Computed values

r2SCAN run on trigonal ZrHfO (0001) (P3m1) (remark: on the first side of (0001), with the saddle 0.20 eV below the gas) finished: dissociative adsorption barrier of gas-phase NH3 (r2SCAN) = 0.00 eV